Computed values

Formula	Symmetry	Theory	Result
monoclinic Y3Sc2Al3N8	Cm	LDA	cell volume (Z = 2) 379.0 Å³
orthorhombic Cu2HgSiTe4	Aem2	PET-OMat-S+D3(BJ) (machine-learned potential)	cell volume (32 atoms) 879.1 Å³; volume per atom 27.47 Å³
triclinic Ti5O8	P1	r2SCAN+U	cell volume 145.3 Å³; number of atoms in the cell 13
trigonal Zn3SSeTe	P3m1	MACE-MPA-0 (machine-learned potential)	cell volume 146.9 Å³; number of formula units Z 1
triclinic Fe2Sn13	P-1	r2SCAN	cell volume (Z = 1) 400.8 Å³; volume per atom 26.72 Å³
rhombohedral CaMgAsI	R-3m	HSE06+D3	cell volume (hexagonal axes, 24 atoms) 711.4 Å³
hexagonal CsAc2Ag5Sn	P-6m2	r2SCAN	cell volume 278.9 Å³; number of atoms in the cell 9
orthorhombic NbRh2Hg	Fmmm	r2SCAN	cell volume (Z = 4) 254.9 Å³; volume per atom 15.93 Å³
orthorhombic Cu2MgSiS4	Pmn21	r2SCAN0	cell volume 300.0 Å³; number of formula units Z 2
Sc2PtGe6	Cmmm	r2SCAN	cell volume (Z = 2) 327.8 Å³; volume per atom 18.21 Å³
tetragonal MgVRhIr	P4mm	r2SCAN	cell volume 57.24 Å³; number of atoms in the cell 4
trigonal Ru2Al3	P-3m1	LDA	cell volume (Z = 1) 74.28 Å³
tetragonal Pr2BiTe	I41/amd	r2SCAN+rVV10	cell volume (Z = 4) 537.8 Å³
MgAgAs-type ScAuSn	-	PET-OMat-S (machine-learned potential)	cell volume (Z = 4) 276.0 Å³
orthorhombic MgHfNi2	Immm	PBEsol	cell volume 115.7 Å³; number of formula units Z 2; volume per atom 14.46 Å³
Magnéli phase V8O15	-	r2SCAN	cell volume 455.4 Å³; number of formula units Z 2
orthorhombic ordered In0.6Ga0.4N	Imm2	PET-MAD-S 1.6 (machine-learned potential)	cell volume 275.6 Å³; number of atoms in the cell 20; volume per atom 13.78 Å³
Ta2Ir2Zn	P4/mbm	r2SCAN	cell volume 167.9 Å³; number of atoms in the cell 10
CoRuPS	Pmn21	r2SCAN	cell volume 109.0 Å³; number of formula units Z 2
orthorhombic K5FeO4	Pbca	r2SCAN+U	cell volume 1525 Å³; number of formula units Z 8
trigonal ordered Sr0.25Ca0.75Ag	P3m1	PET-OMat-S (machine-learned potential)	cell volume (8 atoms) 260.2 Å³
trigonal ScInSb2B3N3Te6	P3	rev-vdW-DF2	cell volume (16 atoms) 387.5 Å³; volume per atom 24.22 Å³
rhombohedral GaAlP2	R3m	PBEsol	cell volume (hexagonal axes) 251.2 Å³; number of formula units Z 3
orthorhombic In2GaNAs2	Imm2	LDA	cell volume 252.6 Å³; number of formula units Z 2
orthorhombic CaIn2Bi2	Cmcm	r2SCAN+rVV10	cell volume (20 atoms) 578.8 Å³
orthorhombic Ba2MnF7	Immm	r2SCAN+U	cell volume (20 atoms) 355.0 Å³
tetragonal Ti7MoN8	P4/mmm	r2SCAN	cell volume 153.1 Å³; number of atoms in the cell 16
HfTaV4	P4/mmm	r2SCAN	cell volume (Z = 1) 97.32 Å³
tetragonal Cu4SnSb	P4mm	SevenNet-l3i5 (machine-learned potential)	cell volume 98.44 Å³; number of formula units Z 1; volume per atom 16.41 Å³
rhombohedral In2Al5As4Bi3	R3m	r2SCAN	cell volume (hexagonal axes) 1186 Å³; number of atoms in the cell 42; volume per atom 28.24 Å³
L21 Ni2TaAl	-	r2SCAN	cell volume 209.9 Å³; number of atoms in the cell 16
monoclinic BaPa2O6	C2/m	r2SCAN	cell volume 527.8 Å³; number of formula units Z 4; volume per atom 14.66 Å³